DFT results

aluminum chloride (AlCl3) (C2/m), two-dimensional structure, layer count 1; PET-OMAD-S+D3(BJ) (machine-learned potential); cleavage energy: 0.25 J/m2
WTaS4 (Cm), two-dimensional structure, number of layers: 2; r2SCAN+D3(BJ)-ATM; cleavage energy: 0.36 J/m2
orpiment (arsenic trisulfide), two-dimensional structure, layer count 1; r2SCAN+D3(BJ); cleavage energy: 0.29 J/m2
Mo2SSe2Te (P21/m), two-dimensional structure, number of layers: 2; PET-MAD-S 1.6+D3(BJ) (machine-learned potential); cleavage energy: 0.45 J/m2
Hg2GeO4 (Fddd), two-dimensional structure, number of layers: 2; MACE-MPA-0+D3(BJ) (machine-learned potential); cleavage energy: 0.70 J/m2
tetradymite-type Sb2SeTe2, two-dimensional structure, number of layers: 3; PBE+D3(BJ); cleavage energy: 0.46 J/m2
I-copper tungsten sulfide (I-42m), two-dimensional structure, number of layers: 2; PBE+D3(BJ); cleavage energy: 0.43 J/m2
ZnSnSe2 (R3m), two-dimensional structure, layer count 1; PET-MAD-S 1.6+D3(BJ) (machine-learned potential); cleavage energy: 0.31 J/m2